First-principles data

crystal  space group  functional  result
RbZnAs  #194  PBE  volume of the unit cell 176.6 Å³; number of formula units Z 2
Ba2Sb2Te5  Pnnm  r2SCAN  unit cell volume (72 atoms) 2730 Å³; volume per atom 37.91 Å³
double perovskite Ba2ScNbO6  -  BLYP  cell volume V 590.9 Å³; number of formula units Z 4
K2Cd4MnO4(ClO4)(OH)8  #4  r2SCAN  conventional cell volume (Z = 2) 801.3 Å³; volume per atom 12.52 Å³